Calculated properties

* pyrochlore Tl2Pt2O7, conduction electrons: HSE06 + spin-orbit coupling Seebeck coefficient S at T = 600 K and doping concentration 1e+18 cm⁻³ -482 μV K⁻¹, Seebeck coefficient S at T = 600 K and doping concentration 1e+19 cm⁻³ -287 μV K⁻¹, Seebeck coefficient S at T = 600 K and doping concentration 1e+20 cm⁻³ -118 μV K⁻¹
* Cs3PdH5 (space group P4/mbm, tetragonal), positive charge carriers (holes): HSE06 + spin-orbit coupling Seebeck coefficient S at T = 600 K and doping concentration 1e+18 cm⁻³ 547 μV K⁻¹, Seebeck coefficient S at T = 600 K and doping concentration 1e+19 cm⁻³ 351 μV K⁻¹, Seebeck coefficient S at T = 600 K and doping concentration 1e+20 cm⁻³ 167 μV K⁻¹, Seebeck coefficient S at T = 600 K and doping concentration 1e+21 cm⁻³ 59 μV K⁻¹
* bertrandite (Be4Si2O7(OH)2), conduction electrons: HSE06 + spin-orbit coupling Seebeck coefficient S at T = 600 K and doping concentration 1e+18 cm⁻³ -499 μV K⁻¹, Seebeck coefficient S at T = 600 K and doping concentration 1e+19 cm⁻³ -304 μV K⁻¹, Seebeck coefficient S at T = 600 K and doping concentration 1e+20 cm⁻³ -128 μV K⁻¹
* Ruddlesden-Popper dibarium stannate, conduction electrons: HSE06 + spin-orbit coupling Seebeck coefficient S at T = 600 K and doping concentration 1e+18 cm⁻³ -459 μV K⁻¹, Seebeck coefficient S at T = 600 K and doping concentration 1e+19 cm⁻³ -265 μV K⁻¹, Seebeck coefficient S at T = 600 K and doping concentration 1e+20 cm⁻³ -101 μV K⁻¹